First-principles data

| Compound | Space group | Functional | Result |
|---|---|---|---|
| YAg$_{6}$Al$_{4}$ | P$\bar{6}$m2 | DFT (r2SCAN) | energy above hull 69 meV/atom; cohesive energy 3.41 eV/atom; states at Fermi level 0.34 per eV per atom; unenhanced Sommerfeld coefficient 8.8 mJ/(mol K²); density 7.03 g/cm³ |
| CuTaVS4 | Imma | DFT (r2SCAN) | energy above hull 24 meV/atom; cohesive energy 5.10 eV/atom; states at Fermi level 0.33 per eV per atom; unenhanced Sommerfeld coefficient 5.46 mJ/(mol K²); density 5.62 g/cm³; formation energy with spin-orbit coupling -1.051 eV/atom |
| BaCu$_{2}$SnTe$_{4}$ | I222 | r2SCAN+rVV10 | energy above hull 92 meV/atom; cohesive energy 3.56 eV/atom; states at Fermi level 0.012 per eV per atom; unenhanced Sommerfeld coefficient 0.24 mJ/(mol K²); density 5.71 g/cm³; formation energy with spin-orbit coupling -0.556 eV/atom |
| Sr2Ir2GaSn3 | Cm | DFT (r2SCAN) | energy above hull 27 meV/atom; cohesive energy 4.41 eV/atom; states at Fermi level 0.47 per eV per atom; unenhanced Sommerfeld coefficient 8.80 mJ/(mol K²); density 8.65 g/cm³; formation energy with spin-orbit coupling -0.597 eV/atom |
| CaPtN | P4$_{2}$/mmc | DFT (r2SCAN) | energy above hull 0.0 meV/atom; cohesive energy 5.03 eV/atom; states at Fermi level 0.29 per eV per atom; unenhanced Sommerfeld coefficient 2.07 mJ/(mol K²); density 8.21 g/cm³; formation energy with spin-orbit coupling -0.828 eV/atom |
| Pt$_{2}$RhAl | Fmmm | DFT (r2SCAN) | energy above hull 9 meV/atom; cohesive energy 5.78 eV/atom; states at Fermi level 0.58 per eV per atom; unenhanced Sommerfeld coefficient 5.48 mJ/(mol K²); density 15 g/cm³; formation energy with spin-orbit coupling -0.660 eV/atom |
| Hf$_{2}$TiPdN | P4/mmm | DFT (r2SCAN) | energy above hull 104 meV/atom; cohesive energy 6.32 eV/atom; states at Fermi level 0.41 per eV per atom; unenhanced Sommerfeld coefficient 4.80 mJ/(mol K²); density 11.11 g/cm³; formation energy with spin-orbit coupling -1.058 eV/atom |
| CoNiAs | Amm2 | DFT (r2SCAN) | energy above hull 112 meV/atom; cohesive energy 4.19 eV/atom; states at Fermi level 0.34 per eV per atom; unenhanced Sommerfeld coefficient 2.37 mJ/(mol K²); density 8.73 g/cm³ |
| ScRh$_{4}$Ga$_{3}$ | R$\bar{3}$m | DFT (r2SCAN) | energy above hull 0.0 meV/atom; cohesive energy 5.19 eV/atom; states at Fermi level 0.26 per eV per atom; unenhanced Sommerfeld coefficient 4.96 mJ/(mol K²); density 9.77 g/cm³ |
| MnNiRh$_{3}$ | Pnma | DFT (r2SCAN) | energy above hull 43 meV/atom; cohesive energy 4.98 eV/atom; states at Fermi level 1.07 per eV per atom; unenhanced Sommerfeld coefficient 12.65 mJ/(mol K²); density 10.7 g/cm³ |
| WNi$_{3}$Pt$_{12}$ | P4/mmm | DFT (r2SCAN) | energy above hull 40 meV/atom; cohesive energy 5.76 eV/atom; states at Fermi level 1.00 per eV per atom; unenhanced Sommerfeld coefficient 37.9 mJ/(mol K²); density 19.26 g/cm³; formation energy with spin-orbit coupling -0.121 eV/atom |
| Ca$_{4}$Cu$_{2}$Ga$_{3}$ | C2/m | DFT (r2SCAN) | energy above hull 97 meV/atom; cohesive energy 3.05 eV/atom; states at Fermi level 0.51 per eV per atom; unenhanced Sommerfeld coefficient 10.80 mJ/(mol K²); density 3.91 g/cm³ |